| crystal | functional | direction-averaged hole mass mh (harmonic mean) [m₀] |
|---|---|---|
| defect zinc-blende Si3P4 | MGGAC | 0.350 |